DFT results

Formula; Symmetry; Case; Functional; Remark; Formation energy with the Fermi level at midgap [eV]
α-INTi; -; Ti vacancy (V_Ti), μi fixed by the host's decomposition phases; r2SCAN+rVV10 with HSE06 band edges; further charges may be stable; 3.56
B-type O₃Sc₂; -; N substitutional on O (N_O), 2a site, fractional coordinates 0, 0, 0, growth limit where the defect forms most readily; r2SCAN with HSE06 band edges; further charges may be stable; 1.26
YSc5N6; C2/m; O on N's site, site 4i at 0.26 0 0.74, in the growth that favours it most; r2SCAN with HSE06 band edges; "further charges may be stable; Its formation energy is below zero at every Fermi level, so either the crystal takes up this defect in bulk, or a competing phase that would limit it isn't listed"; -0.98
AsIn₄P₃; P-43m, no. 215; Si substitutional on P (Si_P), growth conditions giving the lowest defect formation energy; r2SCAN+rVV10 with HSE06 band edges; -; 0.98
Ca₄O₅Sr; C2/m, no. 12; F substitutional on O (F_O), 4i site at (0.4, 0, 0.11), under the growth conditions most favorable for the defect; r2SCAN with HSE06 band edges; further charges may be stable; -0.83
MgAs2; I4122; P on As's site, in the growth that favours it most; r2SCAN with HSE06 band edges; -; 0.12
cubic InP; F-43m, no. 216; Mg substitutional on In (Mg_In), growth conditions giving the lowest defect formation energy; r2SCAN+rVV10 with HSE06 band edges; -; 0.52
Mg₂SeTe; I-42d, no. 122; Br substitutional on Se (Br_Se), growth conditions giving the lowest defect formation energy; r2SCAN+rVV10 with HSE06 band edges; -; 0.00
O₂RbSm; R-3m, no. 166; H interstitial (Hᵢ), growth conditions giving the lowest defect formation energy; r2SCAN with HSE06 band edges; -; 0.89
MgSe₂Zn; P3m1, no. 156; native Se interstitial (Seᵢ), growth conditions giving the lowest defect formation energy; r2SCAN+rVV10 with HSE06 band edges; -; 1.46
HgMg₂S₃; Fdd2, no. 43; Al substitutional on Mg (Al_Mg), 8a site, fractional coordinates 0, 0, 0, growth limit where the defect forms most readily; r2SCAN with HSE06 band edges; further charges may be stable; -0.36
ZnBeSe2; I-42d; Se vacancy, in the growth that favours it most; r2SCAN with HSE06 band edges; further charges may be stable; 2.16
In2Se2S; I41md; In vacancy, in the growth that favours it most; r2SCAN+rVV10 with HSE06 band edges; further charges may be stable; 1.57
Ba₂GeP₂; P2₁/c, no. 14; C substitutional on P (C_P), site 4e, (x, y, z) = (0.24, 0.6, 0.66), μ limit with the lowest defect E_form; r2SCAN+rVV10 with HSE06 band edges; -; 2.97
brownmillerite GaO₅ScSr₂; -; Sr vacancy (V_Sr), growth conditions giving the lowest defect formation energy; r2SCAN with HSE06 band edges; further charges may be stable; 0.90
CoP₃; Im-3, no. 204; As substitutional on P (As_P), growth conditions giving the lowest defect formation energy; r2SCAN with HSE06 band edges; -; 0.18
α-cristobalite GeO₂; -; native O interstitial (Oᵢ), growth conditions giving the lowest defect formation energy; r2SCAN with HSE06 band edges; -; 2.96
B₂O₄Sr; Pbcn, no. 60; N substitutional on O (N_O), defect on 8d at 0.21, 0.35, 0.15, under the growth conditions where it forms most easily; r2SCAN with HSE06 band edges; -; 1.97
HgCd2S3; Cmc21; Nd on Hg's site, in the growth that favours it most; r2SCAN+rVV10 with HSE06 band edges; -; 0.74
CdAl4As4Se; R3m; C on As's site, site 3a at 0 0 0.85, in the growth that favours it most; r2SCAN with HSE06 band edges; -; 1.19
B-O₅Ta₂; C2/c, no. 15; Fe substitutional on Ta (Fe_Ta), growth conditions giving the lowest defect formation energy; r2SCAN with HSE06 band edges; -; 1.30
wurtzite AlN; P6₃mc, no. 186; As interstitial (Asᵢ), growth conditions giving the lowest defect formation energy; r2SCAN with HSE06 band edges; -; 9.48
Al₄AsSb₃; P-43m, no. 215; As-on-Al antisite (As_Al), growth conditions giving the lowest defect formation energy; r2SCAN+rVV10 with HSE06 band edges; -; 2.07
BiCr₄O₁₄Rb; P2₁/c, no. 14; native Cr interstitial (Crᵢ), μi fixed by the host's decomposition phases; r2SCAN with HSE06 band edges; further charges may be stable; 2.67